Computed values

formula, space group, case, theory, result, expt.
SmCoSb2, P4/nmm, "(100) face, 8.6 Å film", PBEsol+DMFT, γ 16.576 mJ/(mol K²), -
CeGdSbI2, P3m1, -, r²SCAN+rVV10, energy above the convex hull 2 meV atom⁻¹; cohesive energy Ec 4.37 eV atom⁻¹; DOS at the Fermi level 0.45 per eV per atom; γ_band 5.35 mJ/(mol K²); density 6.08 g/cc; ΔHf (incl. SOC) -1.493 eV atom⁻¹, -
Y3TiN4, Cmmm, -, PBEsol+DMFT, γ 3.920 mJ/(mol K²), -
pyrite-type OsS2, Pa-3, -, "r²SCAN, harmonic, at constant volume", isochoric heat capacity at 298 K from r2SCAN harmonic lattice dynamics 62.1 J/(mol K), heat capacity 14.861 cal/(mol K) (298 K)
Ca4CuAg, C2/c, -, r2SCAN meta-GGA, energy above the convex hull 50 meV atom⁻¹; cohesive energy Ec 2.62 eV atom⁻¹; DOS at the Fermi level 0.70 per eV per atom; γ_band 9.84 mJ/(mol K²); density 3.00 g/cc, -
bismuth telluride chloride (BiTeCl), P63mc, -, r²SCAN+rVV10, "CV,m at 50 K 39.3 J/(mol K); CV,m at 100 K 61.5 J/(mol K); CV,m at 200 K 71.1 J/(mol K); CV,m at 298 K 73.2 J/(mol K); CV,m at 600 K 74.4 J/(mol K); CV,m at 1000 K 74.7 J/(mol K)", -
ZnInAlTe4, I-4, -, r²SCAN+rVV10, entropy of lattice vibrations at 50 K 53.2 J/(mol K); entropy of lattice vibrations at 100 K 123.9 J/(mol K); entropy of lattice vibrations at 200 K 224.0 J/(mol K); entropy of lattice vibrations at 298 K 289.1 J/(mol K); entropy of lattice vibrations at 600 K 408.1 J/(mol K); entropy of lattice vibrations at 1000 K 496.3 J/(mol K), -
Nb2Mo3, I4/mmm, -, r2SCAN meta-GGA, energy above the convex hull 0.0 meV atom⁻¹; cohesive energy Ec 6.08 eV atom⁻¹; DOS at the Fermi level 0.52 per eV per atom; γ_band 6.15 mJ/(mol K²); density 9.55 g/cc, "Nb0.4Mo0.6 (alloy, bcc, Im-3m): Sommerfeld coefficient 1.62 mJ/(mol K²)"
CaNiSb, Pnma, -, r2SCAN meta-GGA, energy above the convex hull 15 meV atom⁻¹; cohesive energy Ec 3.83 eV atom⁻¹; DOS at the Fermi level 0.54 per eV per atom; γ_band 3.84 mJ/(mol K²); density 5.93 g/cc; ΔHf (incl. SOC) -0.731 eV atom⁻¹, -
CoMn2FeN4, I-4, -, r2SCAN meta-GGA, energy above the convex hull 76 meV atom⁻¹; cohesive energy Ec 4.65 eV atom⁻¹; DOS at the Fermi level 0.36 per eV per atom; γ_band 6.80 mJ/(mol K²); density 5.54 g/cc, -
CsRuIrAs2, I-4m2, -, r2SCAN meta-GGA, energy above the convex hull 0.0 meV atom⁻¹; cohesive energy Ec 4.55 eV atom⁻¹; DOS at the Fermi level 0.22 per eV per atom; γ_band 2.60 mJ/(mol K²); density 7.86 g/cc; ΔHf (incl. SOC) -0.574 eV atom⁻¹, -
YNiCuAl, R3m, -, r2SCAN meta-GGA, energy above the convex hull 30 meV atom⁻¹; cohesive energy Ec 4.53 eV atom⁻¹; DOS at the Fermi level 0.56 per eV per atom; γ_band 5.24 mJ/(mol K²); density 5.75 g/cc, -
RbCuUSe4, P21/m, -, r²SCAN+rVV10, energy above the convex hull 45 meV atom⁻¹; cohesive energy Ec 4.20 eV atom⁻¹; DOS at the Fermi level 0.20 per eV per atom; γ_band 3.36 mJ/(mol K²); density 6.43 g/cc; ΔHf (incl. SOC) -1.099 eV atom⁻¹, -
Rb2HgO2, I4/mmm, -, r2SCAN meta-GGA, "CV,m at 50 K 56.0 J/(mol K); CV,m at 100 K 85.0 J/(mol K); CV,m at 200 K 104.5 J/(mol K); CV,m at 298 K 113.0 J/(mol K); CV,m at 600 K 121.0 J/(mol K); CV,m at 1000 K 123.5 J/(mol K)", -
lacunar spinel GaTi4S8, -, -, r2SCAN meta-GGA, energy above the convex hull 0.0 meV atom⁻¹; cohesive energy Ec 4.94 eV atom⁻¹; DOS at the Fermi level 0.20 per eV per atom; γ_band 6.2 mJ/(mol K²); density 3.44 g/cc, -
NbPdAl, I4mm, -, PBEsol+DMFT, γ 2.565 mJ/(mol K²), -
WMoCuAl9, P312, -, PBEsol+DMFT, γ 19.22 mJ/(mol K²), -
Ca4SiGe, R-3m, -, PET-OMAD-S (machine-learned potential), lowest optical phonon frequency at Γ (imaginary shown as negative) 91.91 cm-1; mean linear expansion coefficient α at 300 K 28.11 10⁻⁶/K; average Grüneisen parameter at 300 K 2.458; CP(T = 300 K) 151.38 J/(mol K); S at 298.15 K 209.16 J/(mol K), -
BaRuO3, Imma, -, PBEsol+DMFT, γ 33.115 mJ/(mol K²), -
La4CoRu, P21/c, -, r2SCAN meta-GGA, energy above the convex hull 74 meV atom⁻¹; cohesive energy Ec 4.59 eV atom⁻¹; DOS at the Fermi level 0.65 per eV per atom; γ_band 9.12 mJ/(mol K²); density 6.37 g/cc, -
Hf2Nb2Zn, I4/mmm, -, PBEsol+DMFT, γ 13.060 mJ/(mol K²), -
TaNiRhZn, F-43m, -, r2SCAN meta-GGA, energy above the convex hull 84 meV atom⁻¹; cohesive energy Ec 5.26 eV atom⁻¹; DOS at the Fermi level 0.21 per eV per atom; γ_band 2.00 mJ/(mol K²); density 12.22 g/cc; ΔHf (incl. SOC) -0.385 eV atom⁻¹, -
Y6Co2Ga, Immm, -, r2SCAN meta-GGA, energy above the convex hull 19 meV atom⁻¹; cohesive energy Ec 4.33 eV atom⁻¹; DOS at the Fermi level 0.65 per eV per atom; γ_band 13.77 mJ/(mol K²); density 5.35 g/cc, -
titania (TiO2), C2/m, -, "r²SCAN, harmonic", "ratio of the frequencies just above and just below the lowest phonon gap in r2SCAN (1 for a gapless spectrum) 1; r2SCAN ZPE 73.8 meV atom⁻¹; lattice vibrational entropy (r2SCAN, T = 298 K) 50.4 J/(mol K)", TiO2 (phase not stated): standard entropy 50.33 J/(mol K) (298 K)